GGA-PBEsol predicts that YLuBi2O8 in C2 (1 + 1 superlattice) has a transverse sound velocity vt of the polycrystalline aggregate of 2.585 km s⁻¹ and an elastic Debye temperature θD of 367.9 K.
r²SCAN gives strontium platinum oxide (Sr2PtO4) in Pbam, no. 55 a B/G ratio of 2.24, a longitudinal sound velocity vL of 4.97 km s⁻¹, a transverse sound velocity of 2.63 km s⁻¹, a vm of 2.94 km s⁻¹, a Debye characteristic temperature of 361 K and a lower limit of lattice thermal conductivity of 0.97 W m⁻¹ K⁻¹.